## Li2MnS3 (C2/m)
DFT (r2SCAN) results
hull distance: 7 meV atom⁻¹
cohesive energy (E$_{coh}$): 3.69 eV/atom
crystal density: 2.88 g/cm^3

## CoCuSiS$_4$ (#74)
DFT (r2SCAN) results
absolute value of the nuclear quadrupole coupling constant of cobalt: 12.0 MHz
highest zero-field quadrupole resonance frequency of the Co nuclei: 2.45 MHz
principal EFG component V$_{zz}$ at the Si site: -1.64 ×10²¹ V/m²
silicon electric field gradient (EFG) asymmetry parameter: 0.01

## W$_2$Ti$_2$C$_3$ (#12)
DFT (r2SCAN) results
colour parameter L*: 77
a*: 0.00
b*: 3
C* value in CIELAB color space: 3

## InZnAsSe (#29)
DFT (r2SCAN) results
heat of formation: -0.59 eV/atom

## AgLaCdCa (#99)
DFT (r2SCAN) results
DOS within ~0.2 eV of E$_F$: 0.761 states/eV per atom
average v$_F$: 3.701 10⁵ m/s
directionally averaged bare plasma frequency: 3.734 eV
ħω_p,ab: 4.164 eV
ω$_p$ ∥ c: 2.676 eV
directionally averaged resistivity–mean free path product: 16.70 10⁻¹⁶ Ω m²

## CrV(PO4)2F2 (P-1)
r²SCAN+U results
elastic stiffness C45: 28.0 GPa
elastic stiffness C46: -9.7 GPa
elastic stiffness C56: -2.3 GPa

## TiZrSc (#187)
DFT (r2SCAN) results
Sc 3d orbital occupancy per atom: 2.0
occupied Sc 3d band centre relative to E$_F$: -1.05 eV
Zr 4d orbital occupancy per atom: 3.1
occupied Zr 4d band centre relative to E$_F$: -1.26 eV
Ti 3d orbital occupancy per atom: 2.9
occupied Ti 3d band centre relative to E$_F$: -0.88 eV

## IrCoAgO$_6$ (#163)
r²SCAN+U results
DOS at the Fermi level (SOC included): 0.48 per eV per atom